First-principles data

Au2GaAsSe4 (I-4) (on the lattice of Ag2GaAsSe4) was studied in DFT (PBEsol), where its energy at which optical absorption first reaches 10 per micrometre equals 1.004 eV, its R at 589 nm equals 41.51 %, its n(589 nm) equals 2.801, its extinction coefficient k at 589 nm equals 2.170, its n(193 nm) equals 1.802 and its extinction coefficient k at 193 nm equals 2.033.